First-principles data

samarium zirconate (Sm2Zr2O7) [Fd-3m, #227] by r²SCAN => electron occupation of the 5d subshell per samarium atom 1.1, occupied Sm 5d band centre relative to the VBM -2.45 eV, electron occupation of the 4d subshell per zirconium atom 1.7, occupied Zr 4d band centre relative to the VBM -2.93 eV, electron occupation of the 2p subshell per oxygen atom 4.9, occupied O 2p band centre relative to the VBM -1.82 eV
SrCuGa4 [Cmcm, #63] by r²SCAN => enthalpy of formation -0.30 eV/atom
Co3CdN(110) surface [Pm-3m, #221] by r²SCAN => WF 4.47 eV
Mo2N(100) (I41/amd) on top of YSi2(10-10) (P6/mmm) by r2SCAN+rVV10 => work of interfacial separation 3.39 J/m2, minimum atom–atom distance between film and substrate 1.95 Å, work function of Mo2N minus that of YSi2 -0.511 eV
Nb4AlGa [Cmmm, #65] by PBEsol => mean density of states in a window of roughly ±0.2 eV centred on EF 1.010 states/eV per atom
stannite CuZn2GaSe4, vacancy on the copper sublattice (V_Cu) by r2SCAN with HSE06 band edges => (0/-) acceptor level above the valence band 0.06 eV, (0/-) acceptor level below the conduction band 1.74 eV
Hf2VAl3 [R-3m, #166] by r²SCAN => density of states at the Fermi level 0.26 per eV per atom
europium disilicate (Eu2Si2O7) [P21/c, #14] by r²SCAN => magnetic moment 1.09 Bohr magnetons per atom
V3Pd7 [C2/m] by r²SCAN => plasma energy ħω_p 2.47 eV, vF,rms 2.09 ×10⁵ m/s, interconnect figure of merit ρλ 18.5 ×10⁻¹⁶ Ω m², plasma frequency along the direction where it is lowest 1.87 eV, maximum plasma frequency 3.14 eV, ρλ product along the best axis 12.1 ×10⁻¹⁶ Ω m²
clinoenstatite (MgSiO3) [P21/c], Mg on Si's site, site 4e at 0.05 0.16 0.82, in the growth that favours it most by r2SCAN with HSE06 band edges => ΔHf (EF = E_VBM + Eg/2) 2.04 eV
hexagonal Li3Sb [P63/mmc], at 300 K by r²SCAN => intragranular κ_lat along the a axis (grain size 100 nm) 2.3 W/mK, intragranular κ_lat along the b axis (grain size 100 nm) 2.3 W/mK, lattice thermal conductivity κL of an individual 100 nm crystallite along the c axis 2.0 W/mK
UNiSn [F-43m, #216] by r²SCAN => magnetic moment 0.00 Bohr magnetons per atom
Cd4ZnS5 [I-4m2, #119] by Stillinger-Weber (force field) => min. optical phonon freq. at Γ (imag. as negative) 59.37 cm^-1
CuFeSb(100) surface [P4/nmm, #129], 7.7 Å film by PBEsol+DMFT => largest persistent d-electron local moment in the paramagnet 2.383 μ_B, maximum short-time (τ = 0) d-shell moment 2.617 μ_B
Mn3Fe3Pt2Ni4 [P2/m, #10] by SevenNet-l3i5 (machine-learned potential) (remark: doubtful: it relaxed to a cell whose proportions differ from the given one's by over 8%) => isotropic shear modulus μ (Hill approximation) 81.90 GPa, isotropic Young's modulus in the Voigt–Reuss–Hill (VRH) scheme 220.2 GPa, ν_VRH 0.344, isotropic aggregate VP 5.642 km/s, transverse sound velocity vt of the polycrystalline aggregate 2.750 km/s, Debye temperature from elastic wave velocities 399.2 K
La5Ge2Sb [I4/mcm, #140] by r²SCAN => Ge magnetic moment -0.05 μ_B
BiSb3P4Se4 [P1], on the lattice of BiSb3P4S4 by HSE06+D3(BJ) => computed smallest direct gap 1.225 eV
FeNiB [Pnma, #62] by r²SCAN => magnetic moment 0.93 Bohr magnetons per atom
Y5Ag4In [P4/mmm, #123] by r²SCAN => worst-axis resistivity scaling figure of merit ρ0 × λ 21.6 ×10⁻¹⁶ Ω m²
BaNi2S4 [P21/m, #11], at 300 K by r²SCAN => lattice component of thermal conductivity (κl) 4.9 W/mK, isotopically pure lattice thermal conductivity 5.0 W/mK, polycrystalline lattice thermal conductivity (100 nm grain size) 3.3 W/mK, lattice thermal diffusivity αL 2.7 mm²/s, CV/V 1.81 MJ/(m³ K), anharmonic phonon linewidth as a percentage of phonon frequency (weighted by heat capacity) 1.1
Nb2VO7 [C2, #5] by r2SCAN+U+rVV10 => maximum magnetic moment on an individual atom 0.70 μ_B, Js 0.00 T, energy by which FM order is favored over the best competing order -4 meV per magnetic atom
double perovskite Sr2CoTeO6, at 300 K by r2SCAN+U => phonon frequency below which 50% of the heat is carried 63 cm^-1, phonon frequency below which 90% of the heat is carried 367 cm^-1
AgNi2GaF8 [Cmmm, #65] by HSE06 => lattice parameter a 6.686 Å, lattice parameter b 6.863 Å, c-axis length 6.515 Å, calculated density 4.965 g/cc, avg. NN distance rNN 1.975 Å, shortest nearest-neighbor distance 1.878 Å
amorphous arsenic-antimony-selenium (35 at.% As, 31 at.% Sb and 34 at.% Se) by r2SCAN with HSE06's shift (remark: a learned potential made the glass) => refractive index at a wavelength of 1550 nm 4.017